Calculated properties

Q: What does r2SCAN+D3 give for orthorhombic CsGdCdSe$_3$ (Cmcm)?
A: The unit cell volume (Z = 4) is 757.2 Å³ and the volume per atom is 31.55 Å³.

Q: What does vdW-DF2 give for titanite-type CaSi2O5 (C2/c)?
A: The unit cell volume is 340.8 Å³ and the number of atoms in the cell is 32.

Task: estimate the PET-MAD-S 1.6 (machine-learned potential) result for tetragonal Y$_3$AuCu$_2$ (P4/mmm).
Answer: unit cell volume 129.7 Å³, number of formula units Z 1 and volume per atom 21.61 Å³

Task: estimate the r²SCAN result for Y2ZnPd3 (R-3m).
Answer: unit cell volume (hexagonal axes, 18 atoms) 334.2 Å³ and volume per atom 18.56 Å³